## Sc2CoC3 (Amm2)
r2SCAN results
calculated density: 4.70 g/cm3
E_hull (compound itself excluded from the hull): 13 meV per atom
atomisation energy per atom: 6.40 eV atom⁻¹
density of states at the Fermi level: 0.23 per eV per atom

## Cs4UO5 (I4)
PBEsol results
mean atomic volume: 23.6 Å^3/atom

## AlBNSb (R3m)
PBEsol results
calculated density: 5.001 g/cm3
avg. NN distance rNN: 1.842 angstrom
a-axis length: 3.398 angstrom
lattice parameter c: 17.29 angstrom
mean Sb-site bond distance (CN = 3): 2.213 angstrom

## hawleyite (cadmium sulfide), (111) plane strained biaxially by +2%, remaining dimensions unchanged
LDA results
ΔE vs. the undeformed cell: 8.618 meV per atom
average of the two in-plane principal stresses (tension taken as positive): 2.717 GPa

## AgAlS2 (silver aluminum sulfide) (P3m1)
PBEsol results
incompressibility: 88 GPa

## Rb2AlCrF6 (Fm-3m)
r²SCAN+U results
calculated density: 4.07 g/cm3
E_hull (compound itself excluded from the hull): 171 meV per atom

## Sr2AtIF2 (P4mm)
r²SCAN+rVV10 results
binding energy of the indirect exciton with lattice screening: 0.1256 eV
EB of the lowest-lying exciton with ionic screening included: 0.1256 eV
lowest-exciton radius r_exc including lattice polarization: 9.4 angstrom
relative reduction in the lowest exciton's binding energy due to phonon screening: 47 %
90th-percentile phonon energy weighted by contribution to ionic screening: 43 meV

## LaCu2Si2 (I4/mmm)
r2SCAN results
mean atomic volume: 17.0 Å^3/atom

## Cs2Ni3S4 (Fmmm), temperature: 600, bands: hse06, doping: 21
Boltzmann transport with scattering in proportion to the density of states (r²SCAN's bands fitted to HSE06's, with spin-orbit coupling) results
thermopower at 600 K for electron doping of 10²¹ cm⁻³ in the DOS scattering model: -105 uV/K
p-type Seebeck coefficient S (p = 10²¹ cm⁻³, T = 600 K, τ⁻¹ ∝ DOS): 105 uV/K

## 3R-MoS2 (R3m), at 2 GPa
GW (G0W0@PBE) results
computed energy gap: 0.98 eV

## spinel magnesium orthosilicate
PBEsol results
lowest zone-center optical phonon frequency (negative if imaginary): 201.8 cm-1
lattice thermal conductivity (κxx + κyy + κzz)/3 at 300 K: 31.67 W/mK
mean phonon thermal conductivity κph at 300 K, excluding phonon-isotope scattering: 32.62 W/mK
experiment: Mg2SiO4 (forsterite, Pnma): thermal conductivity 3.3 W/(m K) (ceramic)

## PtNi2 (P-3m1)
PBE results
magnetic moment: 0.57 μB per atom